monoclinic La6GeSe2S3 [C2/m, #12] by r2SCAN+rVV10 → volume 27.1 Å³ per atom
tetragonal BiPaO4 [I41/amd, #141] by r2SCAN → volume 13.7 Å³ per atom
rhombohedral Pb2Y2ZnW2O12 [R-3, #148], under biaxial strain of -0.5% in the (0001) plane by PBEsol → volume 12.4 Å³ per atom
hexagonal K2Hf3Pd9As3P4 [P-6, #174] by r2SCAN+rVV10 → volume 16.9 Å³ per atom